First-principles data

formula  symmetry  theory  result
hexagonal Hf3GeC2  P63/mmc  r2SCAN  unit cell volume (Z = 2) 176.1 Å³; volume per atom 14.68 Å³
HfMoTi2O8  Cmmm  PBEsol  volume of the conventional unit cell (Z = 2) 265.6 Å³
LaFeCoB2  I-4m2  r2SCAN  unit cell volume 134.0 Å³; number of atoms in the cell 10; volume per atom 13.40 Å³
monoclinic In4Al2NP5  Pm  GFN1-xTB (tight binding)  volume of the conventional unit cell 276.5 Å³; number of atoms in the cell 12; volume per atom 23.04 Å³
CsRbTe  P4/nmm  PBEsol  unit cell volume 319.9 Å³; number of formula units Z 2
tetragonal VNi  P4/mmm  PBEsol  cell volume 22.85 Å³; number of atoms in the cell 2; volume per atom 11.42 Å³
orthorhombic BaSrRu2O6  Imm2  MACE-MPA-0 (machine-learned potential)  unit cell volume 260.2 Å³; number of atoms in the cell 20
Ni2Pd3  I4/mmm  r2SCAN  unit-cell volume 134.1 Å³; number of atoms in the cell 10
monoclinic ScHfAu4  C2/m  r2SCAN  unit cell volume 219.6 Å³; number of atoms in the cell 12
L12 Fe3Ni  -  PBE  volume of the unit cell 46.38 Å³; number of atoms in the cell 4
orthorhombic NbTi3C2Si2  Pmm2  PBEsol  cell volume 107.9 Å³; number of atoms in the cell 8
monoclinic CoRhAs2  P21/m  PBEsol  unit cell volume (Z = 2) 112.9 Å³
AcRuAsH  P4/nmm  r2SCAN  unit-cell volume (8 atoms) 148.6 Å³; volume per atom 18.57 Å³
monoclinic V2Fe3Ni4  C2/m  SevenNet-l3i5 (machine-learned potential)  conventional cell volume 207.3 Å³; number of atoms in the cell 18
chalcopyrite GaAlAs2  I-42d  PET-OMat-S+D3(BJ) (machine-learned potential)  unit-cell volume 365.7 Å³; number of formula units Z 4
trigonal LaScNi2Si2  P-3m1  r2SCAN  unit cell volume (Z = 1) 105.2 Å³
cubic Cd4TeS3  Pm-3m  r2SCAN  cell volume (8 atoms) 179.7 Å³
altaite (PbTe)  -  WC  unit cell volume 266.7 Å³; number of formula units Z 4
hexagonal InBNP  P-6m2  rev-vdW-DF2  unit cell volume 70.51 Å³; number of atoms in the cell 4
orthorhombic MnSiGe  Fmm2  LDA  volume of the unit cell (12 atoms) 145.4 Å³
Sc2Co  I4/mcm  PBE  volume of the unit cell (12 atoms) 223.7 Å³
calcium zincate (CaZn2(OH)6·2H2O)  -  r2SCAN  volume of the unit cell (42 atoms) 386.4 Å³
monoclinic IrIBr2  C2  rev-vdW-DF2  volume of the conventional unit cell (Z = 4) 474.0 Å³; volume per atom 29.63 Å³
wurtzite CdO  -  r2SCAN  cell volume (4 atoms) 65.88 Å³
wurtzite ZnTe  P63mc  HSE06  cell volume 116.1 Å³; number of atoms in the cell 4
tetragonal La2NiSiO6  P4/mmm  PBE  unit-cell volume (Z = 1) 112.1 Å³
Co3NbO8  P1  r2SCAN+U  unit cell volume (24 atoms) 249.6 Å³; volume per atom 10.40 Å³
TaNbP2  Pc  PBE  unit cell volume 127.9 Å³; number of atoms in the cell 8; volume per atom 15.99 Å³
orthorhombic Ca2Cu  Pnma  r2SCAN+rVV10  unit cell volume (12 atoms) 361.2 Å³; volume per atom 30.10 Å³
tetragonal SrCaZn2Cl8  I-4  PET-MAD-S 1.6 (machine-learned potential)  cell volume (24 atoms) 584.4 Å³; volume per atom 24.35 Å³
orthorhombic Pd5AuCu4  Amm2  r2SCAN+D3(BJ)  unit cell volume 271.0 Å³; number of formula units Z 2
rhombohedral Pt  R-3m  optB88-vdW  conventional cell volume (hexagonal axes, 9 atoms) 142.3 Å³